DFT results

- DyTl in Pm-3m: MACE-MPA-0 (machine-learned potential) volume of the conventional unit cell (Z = 1) 55.18 Å³
- Fe2PtV3 in P3m1: PBEsol volume of the conventional unit cell 75.51 Å³, number of atoms in the cell 6
- Ag2CaMg in C2/m: HSE06 volume of the conventional unit cell (8 atoms) 189.2 Å³
- α-quartz GeO2 in P3121: PBE volume of the conventional unit cell (Z = 3) 129.6 Å³, volume per atom 14.40 Å³
- CHfV2 in Cmcm: r²SCAN volume of the conventional unit cell (16 atoms) 201.3 Å³
- ScNbGa2 in Pmm2: PBEsol volume of the conventional unit cell 70.95 Å³, number of atoms in the cell 4
- CsF2La3O4 in P-3m1: HSE06 volume of the conventional unit cell 187.1 Å³, number of formula units Z 1
- Be2MnP2 in Ibam: r2SCAN+rVV10 volume of the conventional unit cell 305.2 Å³, number of formula units Z 4